First-principles data

Calculations on K2VFCl4 (P4/mmm) with SevenNet-0 (machine-learned potential) yield a Hill-averaged shear modulus GH of 8.12 GPa, a Young's modulus E in the Hill approximation of 21.00 GPa, a stiffness matrix element C11 of 29.96 GPa, a stiffness matrix element C12 of 5.43 GPa, a stiffness matrix element C13 of 10.29 GPa and a stiffness matrix element C33 of 45.36 GPa.
Calculations on Sr2CuGeSi2 (Fmmm) with r2SCAN (remark: metallic, and in good metals electrons carry most of the heat) yield a κel at 300 K from the Wiedemann–Franz relation of 16 W m⁻¹ K⁻¹, a Pugh's ratio B/G of 1.24, a longitudinal wave velocity of 5.47 km/s, a shear-wave speed cs of 3.41 km/s, a Debye sound velocity vD of 3.76 km/s, a Debye temperature of 393 K and a minimum lattice contribution to the thermal conductivity of 0.85 W m⁻¹ K⁻¹.
Calculations on B2 W0.5Mo0.5 with r2SCAN yield an absolute Raman scattering efficiency of the strongest line of 0 ×10⁻⁹ per cm per sr and a sum of the scattering efficiencies of all Raman lines of 0 ×10⁻⁹ per cm per sr.
With r2SCAN+rVV10 with HSE06 band edges, we obtain for a Pm-3m CsPbCl3(100)/P4/nmm CaHI(001) stack a barrier height for holes going from CsPbCl3 to CaHI of 1.59 eV.
With HSE06 + spin-orbit coupling, we obtain for electrons in β-AgVO3 (Cm) a thermopower at 900 K for a doping level of 1e+18 cm⁻³ of -817 uV/K, a thermopower at 900 K for a doping level of 1e+19 cm⁻³ of -619 uV/K, a thermopower at 900 K for a doping level of 1e+20 cm⁻³ of -421 uV/K and a thermopower at 900 K for a doping level of 1e+21 cm⁻³ of -224 uV/K.
Calculations on HoPt4In (F-43m, cubic) with r2SCAN yield a DOS at EF with SOC of 0.55 per eV per atom.
Calculations on Ni3Cu (Pmm2) with r2SCAN yield a formation energy per atom of 0.07 eV/atom.
With r2SCAN+U, we obtain for TiV3O8 (Cc, monoclinic) a site-projected magnetic moment of Ti of 0.05 μ_B.
With HSE06, we obtain for the (001) surface plane of BaFe4InO7 (P21, monoclinic) (top layer O, then Fe, O and Fe, from the bulk band edges) a conduction band minimum below the vacuum level of 3.69 eV.
Calculations on AuScSnTe3 (P21/m, monoclinic) with r2SCAN+rVV10 yield an energy above the ground-state hull of 72 meV/atom, a cohesive energy (E_coh) of 3.81 eV/atom, a density of 7.40 g/cm^3 and a formation energy per atom including spin-orbit coupling of -0.627 eV/atom.
With r2SCAN+rVV10, we obtain for FrRbAu4P2 (I-4m2) a hole effective mass in the ab plane of 0.89 m₀ and a hole mass parallel to the c-axis of 0.69 m₀.
Calculations on the (210) surface plane of ordered Ge0.75Si0.25Te (Pmn21, orthorhombic) with the study of adsorption in HSE06+D4 (starting from r2SCAN+rVV10's structures) yield an energy change on oxygen adsorption using the HSE06 hybrid functional with Grimme's D4 dispersion of -0.39 eV, an energy change on sulfur adsorption using the HSE06 hybrid functional with Grimme's D4 dispersion of -0.66 eV and an oxygen adsorption energy minus sulfur adsorption energy using HSE06 with the D4 dispersion correction of 0.267 eV.
Calculations on BeZn2Te3 (P3m1, trigonal) with PBEsol on HSE06 bands + spin-orbit coupling yield an orientation-averaged mobility of holes at 300 K of 252.9 cm² V⁻¹ s⁻¹, an in-plane (ab) hole mobility at 300 K of 319.6 cm² V⁻¹ s⁻¹ and a c-axis hole mobility at 300 K of 119.6 cm² V⁻¹ s⁻¹.
With PBEsol, we obtain for Cs2MgIBr3 (Immm, orthorhombic) a one-third of the trace of the high-frequency dielectric tensor of 3.158 and a long-wavelength refractive index n∞ averaged over polarisation directions of 1.777.
Calculations on ZrCo4Rh (F-43m, cubic) with r2SCAN yield a magnetic moment of 1.19 μB/atom.
Calculations on amorphous 30.2Ta2O5–28.6Al2O3–41.3TiO2 (mol%) with r2SCAN+rVV10 (remark: a learned potential made the glass) yield a specific heat capacity in the harmonic approximation at 100 K of 0.161 J/g·K, a specific heat capacity in the harmonic approximation at 150 K of 0.252 J/g·K, a specific heat capacity in the harmonic approximation at 200 K of 0.326 J/g·K, a specific heat capacity in the harmonic approximation at 250 K of 0.385 J/g·K, a specific heat capacity in the harmonic approximation at 300 K of 0.430 J/g·K and a specific heat capacity in the harmonic approximation at 400 K of 0.490 J/g·K.